{"formula": "scheelite-type barium tungstate", "sg": "I4₁/a", "case": "under uniaxial strain of -3.6% in the [001] direction", "xc": "TPSSh", "calculated smallest direct gap [eV]": 5.823}
{"formula": "ZrCuSiP", "sg": "P4/nmm", "xc": "HSE06 + spin-orbit coupling", "undoped Seebeck coefficient (a, 900 K) [μV/K]": -16, "undoped Seebeck coefficient (c, 600 K) [μV/K]": -3, "undoped Seebeck coefficient (c, 900 K) [μV/K]": -5}
{"formula": "1L-BiTeCl/1L-PtTeS", "xc": "r2SCAN+rVV10", "binding energy [meV/Å²]": 11.2, "spacing [Å]": 3.20, "interface dipole [eV]": -0.0717}
{"formula": "pyrochlore yttrium pyrogermanate", "case": "for T = 300 K", "xc": "r2SCAN meta-GGA", "frequency below which heat is carried (50%) [cm-1]": 72, "frequency below which heat is carried (90%) [cm-1]": 241}
{"formula": "Hf₂MoPd", "sg": "Fm3̄m", "xc": "MS2", "calculated band gap [eV]": 0.00}
{"formula": "V₂NbMo", "sg": "P4/mmm", "case": "in the unit cell of V₂NbFe", "xc": "MS0", "density of states within about 0.2 eV of the Fermi level [states/eV per atom]": 1.209, "mean Fermi velocity [10⁵ m/s]": 4.309}
{"formula": "arsenic oxytrifluoride", "sg": "P1", "xc": "r2SCAN meta-GGA", "refractive indices for light polarised (at θ = 81° from z and φ = −89° from x)": 1.463, "refractive indices for light polarised (at θ = 9° from z and φ = 77° from x)": 1.494, "refractive indices for light polarised (at θ = 88° from z and φ = −179° from x)": 1.604}
{"formula": "Pb₃SiO₆", "sg": "R3̄", "xc": "DFT (PBEsol)", "lowest optical phonon at the zone centre (negative if imaginary) [cm⁻¹]": 81.25}